compound	symmetry	case	method	remark	result	observed
(010)-oriented epsilon-vanadium oxyphosphate surface	Cc	slab: large	the study of adsorption in HSE06 (starting from r2SCAN's structures)	-	adsorption energy E_ads of H2O calculated with the HSE06 hybrid functional -1.59 eV	-
Hf2IrCu	P4/mmm	-	r²SCAN	-	average net Bader charge per Hf atom 1.57 e; average net Bader charge per Ir atom -2.17 e; average net Bader charge per Cu atom -0.97 e	-
NaInTiF6	P312	-	DD-r2SCANH	-	calculated bandgap energy 4.97 eV	-
Ag2AlAsS4	P1	-	r²SCAN	signs depend on the cell's orientation	SHG tensor component d11 -6.44 pm/V; SHG tensor component d16 4.99 pm/V; SHG tensor component d33 4.33 pm/V; SHG tensor component d13 1.33 pm/V	-
Pb3In2Br8	C2/m	-	r2SCAN+rVV10	-	cell volume per atom 38.2 Å3/atom	-
MgS	F-43m	F on S's site, in the growth that favours it most	r2SCAN with HSE06 band edges	-	energy of defect formation with the Fermi level at the gap centre 0.75 eV	-
zinc-blende Ge0.5Si0.5	-	-	GW (G0W0@r2SCAN)	-	calculated bandgap energy 1.25 eV	Ge0.5Si0.5 (alloy, amorphous): optical gap 1.43 eV (film, hydrogenated a-Si,Ge:H, about 50 at.% Ge, magnetron sputtered, Tauc plot)
(101)-oriented BaPdSi3 surface	I4mm	Ba-terminated, with Si and Si beneath	r²SCAN	-	workfunction 1.70 eV	-
SrMgAg2Au3	C2	on the lattice of CaMgAg2Au3	GGA-PBEsol	-	K0 107 GPa	-
GaAg3	P-6m2	-	LDA	-	cell volume per atom 15.9 Å3/atom	-
Sr2ZnBiAs	Cmc21	T = 300 K	r2SCAN+rVV10	-	median phonon MFP for thermal transport 22 nm; median speed of heat-carrying phonons 1.8 km/s; median heat-carrier lifetime 11 ps	-
hcp gadolinium metal	P63/mmc	-	vdW-DF2	-	elastic stiffness coefficient c33 66.9 GPa; elastic stiffness coefficient c44 18.0 GPa; elastic stiffness coefficient c66 19.7 GPa	C33 71.9 GPa (hcp, single crystal, 298 K), C44 20.8 GPa (hexagonal, single crystal, 298 K)
Cu12Zn3Ge	P4/mmm	-	r²SCAN	-	Cu 3d projected DOS at the Fermi level (states/eV per Cu atom) 0.091; Zn 3d projected DOS at the Fermi level (states/eV per Zn atom) 0.006; Ge 4s projected DOS at the Fermi level (states/eV per Ge atom) 0.071; Ge 4p projected DOS at the Fermi level (states/eV per Ge atom) 0.46	-
Ag2CuRhO4	P2/m	-	r²SCAN	-	mean Cu spin moment together with the spin it induces in its surroundings 0.78 μ_B; mean Rh spin moment together with the spin it induces in its surroundings 0.73 μ_B	-
C30H22Co2N4O10	P-1	-	r2SCAN+rVV10	-	hull distance 193 meV/atom; atomisation energy per atom 5.32 eV per atom; ρ 1.96 g/cm³	-
AgMg2AlTe4	I-42m	-	r2SCANh	-	static dielectric constant ε0 7.9	-
α-aluminium oxide	-	complex of a vacancy on the aluminum sublattice and fluorine replacing oxygen	HSE	shallow levels aren't counted	lowest stable charge state -2 e	-
HfNF	R-3m	-	r²SCAN	-	average Bader volume of Hf 10.4 Å³; average Bader volume of N 13.2 Å³; average Bader volume of F 10.9 Å³	-
MgHf2O5	Cmcm	(110) surface	r²SCAN	-	surface ionization energy 6.79 eV	-
Ti3C2O	C2/m	neutral vacancy on the titanium sublattice (site 1 of 2), 36 atoms/cell	HSE	-	near-Fermi-level density of states (DOS, window half-width ≈ 0.4 eV) 0.224 states/eV per atom	-
(100)-oriented BaCoOS surface	Cmcm	BaCoOS-terminated, with BaCoOS beneath, from the bulk band edges	r²SCAN	-	CBM depth below vacuum 2.58 eV	-
Y3CuGeSe7	P63	yttrium-on-copper antisite defect, growth conditions most conducive to defect formation	r2SCAN with HSE06 band edges	further charges may be stable	energy of defect formation with the Fermi level at the gap centre 1.80 eV	-
(101)-oriented Ca8Ti7SiO24 surface	I4/m	-	r²SCAN	-	surface energy γ 1.20 J/m^2	-
MgZn3Se4	I-42m	carriers: holes	PBEsol, with HSE06's band energies	-	hole mobility along the highest-mobility axis (full matrix elements) 57 cm2/V·s; in-plane hole mobility (ab plane of a tetragonal, trigonal or hexagonal crystal) 57 cm2/V·s; μp ∥ c (uniaxial crystal) 57 cm2/V·s; p-type weighted mobility μp(md*/m0)^(3/2) 71 cm2/V·s; hole transport lifetime τtr 25 fs; abs(S) at nh = 10¹⁸ cm⁻³ (same model) 470 μV K⁻¹	-
chalcopyrite CuAlSe2	I-42d	-	GGA-PBEsol	-	K0 73 GPa	bulk modulus 84 GPa (chalcopyrite)
Ag3Bi3InSe8	R-3m	-	r2SCAN+rVV10	-	minimum In–Se interatomic distance 2.78 Å; minimum Ag–Se interatomic distance 2.80 Å; minimum Bi–Se interatomic distance 2.92 Å	-
trigonal dititanium carbide	R-3m	spin polarization neglected	r²SCAN	-	ρ 4.52 g/cm³; atomisation energy per atom 6.39 eV per atom; density of states at the Fermi level 0.671 per eV per atom	-
YRuO3	Pnma	-	r²SCAN	-	electron effective mass 2.90 m0	-
hexagonal titanium diboride	-	-	r²SCAN	-	real relative permittivity (n² − k²) at 633 nm -0.08; dielectric loss factor ε″ at 633 nm wavelength 24	-
ordered Ga0.8Al0.2As	I-4	-	PET-OMAD-S (machine-learned potential)	-	arithmetic mean of the Voigt and Reuss shear moduli 37.08 GPa; E_VRH 93.30 GPa; polycrystalline Poisson's ratio ν (Hill average) 0.258; empirical Vickers hardness estimate 5.599 GPa; polycrystalline P-wave velocity 4.788 km/s; vt (polycrystal) 2.733 km/s	-
CaMn4O6	P21	-	r2SCAN+U	-	fractional change in magnetic moment per fractional change in volume 0.14; inverse volume compressibility 131 GPa	-
ordered Cd0.25Hg0.25Zn0.5Se	P1	-	HSE	-	calculated largest gap near EF 1.207 eV; calculated E_LUMO − E_HOMO 1.207 eV	-